Q: What does r2SCAN meta-GGA give for Sr₆ScGa(BO₃)₆(31-42) surface in R-3, rhombohedral (outermost layer 2 O, subsurface Sr₂B₃O₄, from the bulk band edges)?
A: The E_vac − E_VBM is 6.02 eV.

Q: What does r2SCAN+U give for monoclinic double perovskite Sr₂CoWO₆(001) surface (outermost layer 2 O, subsurface CoW, from the bulk band edges)?
A: The E_vac − E_VBM is 5.87 eV.

Task: estimate the HSE06 hybrid DFT result for GaAl₄N₂P₃(100) surface in I-4m2, tetragonal (5.4 Å film).
Answer: E_vac − E_VBM 4.64 eV

Task: estimate the r2SCAN+rVV10 result for the (001) face of tin tungsten oxide Sn₃WO₆ in C2/c, monoclinic (outermost layer O, subsurface Sn, from the bulk band edges).
Answer: E_vac − E_VBM 6.06 eV